Computed values

| formula | symmetry | theory | result |
|---|---|---|---|
| Fe2CoAl | Pmmm | r²SCAN + SOC | Co orbital magnetic moment (spin quantization axis along b) 0.070 μ_B; m_orb(Co) for M ∥ c 0.055 μ_B |
| Cu4AlGa3O8 | P1 | MACE-MPA-0 (machine-learned potential) | heat of formation -1.49 eV per atom |